With r2SCAN, we obtain for Nb3Pb on 3C-SiC(110) a γ_int of 1.40 J m⁻². With r2SCAN, we obtain for CoSi2 on c-BN (110) a γ_int of 4.32 J m⁻². With r2SCAN, we obtain for Mo2C on AlN (10-10) a γ_int of 2.80 J m⁻². Calculations on WRh3 on SiGe (110) with r2SCAN yield a γ_int of 0.16 J m⁻². With r2SCAN, we obtain for LaGe on O-terminated diamond(110) a γ_int of -5.48 J m⁻². Calculations on Au2Ga on F-terminated diamond(001) with r2SCAN yield a γ_int of -3.71 J m⁻². With r2SCAN, we obtain for Hf5Si3 on Si(001), with segregated Al a γ_int of 0.88 J m⁻². With r2SCAN, we obtain for Ta5Si3 on Si (111), with segregated Ba a γ_int of 1.29 J m⁻². Calculations on HfN on GaAs(110) with r2SCAN yield a γ_int of 1.24 J m⁻². Calculations on ScCo on 4H-SiC (0001) with r2SCAN yield a γ_int of 1.54 J m⁻². Calculations on TiC on Si (111) with r2SCAN yield a γ_int of 1.18 J m⁻². With r2SCAN, we obtain for CuAl2 on AlGaSb2 (001) a γ_int of 0.85 J m⁻². Calculations on NbGe2 on ZnS (110) with r2SCAN yield a γ_int of 1.02 J m⁻². With r2SCAN, we obtain for Ru2Si on diamond (100) a γ_int of 3.93 J m⁻². With r2SCAN, we obtain for RhBi on 6H-SiC (0001) a γ_int of 1.06 J m⁻². Calculations on Zr2Cu on β-Ga2O3 (001) with r2SCAN yield a γ_int of -4.04 J m⁻².